In₂HfO₅ in Pnma, #62 | MPB, on r2SCAN with the gap of HSE06 | least pitch of two waveguides at 532 nm 849 nm